First-principles data

- CoAuO2 (P63/mmc): r2SCAN+U shifted to the HSE06 gap calculated absorption threshold measured from the band-gap energy 0.90 eV, threshold energy for direct absorption of 10 per micrometer 2.32 eV, direct-transition absorption coefficient α(589 nm) 0.00 per μm, photovoltaic efficiency limit of a 0.5 μm film from direct optical transitions 8.7 %